crystal; space group; system; theory; remark; result
lutetium copper tantalum oxide LuCu6Ta7O22; C2; temperature: 300; Boltzmann equation in r²SCAN+U; -; "mean phonon thermal conductivity κ_ph at 300 K calculated using r2SCAN with a Hubbard U correction 1.99 W m⁻¹ K⁻¹; lattice thermal conductivity along the least conductive direction at 300 K (BTE, r2SCAN+U) 1.59 W m⁻¹ K⁻¹; κ_L,max/κ_L,min at 300 K from the r²SCAN+U phonon BTE 1.42; r2SCAN+U average phonon linewidth-to-frequency ratio at 300 K 3.3 %; proportion of κ_lat due to intermode phonon tunnelling at 300 K (Boltzmann transport, r²SCAN+U) 40.37 %"
Zn3MoO4; P-4m2; temperature: 300; Boltzmann equation in r²SCAN+U; without scattering by spins; "mean phonon thermal conductivity κ_ph at 300 K calculated using r2SCAN with a Hubbard U correction 17.5 W m⁻¹ K⁻¹; lattice thermal conductivity along the least conductive direction at 300 K (BTE, r2SCAN+U) 14.56 W m⁻¹ K⁻¹; κ_L,max/κ_L,min at 300 K from the r²SCAN+U phonon BTE 1.30"
bismuth manganese tin oxide BiMnSnO5; Pbam; temperature: 300; Boltzmann equation in r²SCAN+U; without scattering by spins; "mean phonon thermal conductivity κ_ph at 300 K calculated using r2SCAN with a Hubbard U correction 2.72 W m⁻¹ K⁻¹; lattice thermal conductivity along the least conductive direction at 300 K (BTE, r2SCAN+U) 2.21 W m⁻¹ K⁻¹; κ_L,max/κ_L,min at 300 K from the r²SCAN+U phonon BTE 1.40"